r²SCAN run on L10 TiGa (P4/mmm) finished: magnetic moment = 0.00 μB per formula unit
r²SCAN+rVV10 run on C₂₄H₃₂FeN₂O₁₀ (P1̄) finished: magnetic moment = 4.00 μB per formula unit
r²SCAN run on Ag₄NiPa (P2₁/m) finished: magnetic moment = 0.00 μB per formula unit
r²SCAN run on MnRhTiSe4 (Cm) finished: magnetic moment = 4.08 μB per formula unit
vdW-DF3-opt2 run on NbSe2 (P63/mmc) finished: magnetic moment = 0.00 μB per formula unit
r²SCAN run on Pd₂LiB (Amm2) finished: magnetic moment = 0.00 μB per formula unit
PBEsol run on NiPdPtMn (Pmmm) finished: magnetic moment = 4.55 μB per formula unit
r²SCAN run on OsIr3Al4 (I4/mmm) finished: magnetic moment = 0.00 μB per formula unit
r²SCAN+U+rVV10 run on MnFeO₃H (P6₃mc) finished: magnetic moment = 0.00 μB per formula unit
HISS run on Tl2MnSiSe4 (I-42m) (remark: not the ground state) finished: magnetic moment = 5.00 μB per formula unit
optB86b-vdW run on Nd3Te4 (I-43d) (remark: 4f moments left out) finished: magnetic moment = 0.00 μB per formula unit
HSE06 run on MnGe₃Te₄ (R3̄m) (remark: another spin order may be lower) finished: magnetic moment = 5.00 μB per formula unit
r²SCAN run on Hf₄CN₃ (Pm3̄m) finished: magnetic moment = 0.00 μB per formula unit
HISS run on PbMnSeTe (P4mm) (remark: not the ground state) finished: magnetic moment = 5.0 μB per formula unit
r²SCAN+rVV10 run on Ba5Hf4TaN10 (P4/n) finished: magnetic moment = 0.00 μB per formula unit
r²SCAN+rVV10 run on Nd3Pt3Sb4 (I-43d) (remark: 4f moments left out) finished: magnetic moment = 0.00 μB per formula unit